Computed values

We ran r²SCAN+rVV10 on amorphous Al92Sc8 oxide (remark: a learned potential made the glass; this method failed its lab check; its conductivities tend to be low) and found that its Allen-Feldman thermal conductivity at 300 K is 1.51 W/(m K) and its thermal diffusivity at 300 K is 0.610 mm²/s.